formula, symmetry, case, theory, surface semilocal electron affinity [eV], surface semilocal ionisation energy [eV]
KAs4O6Cl, P6/mmm, (0001) surface, r²SCAN+rVV10, 2.64, 6.59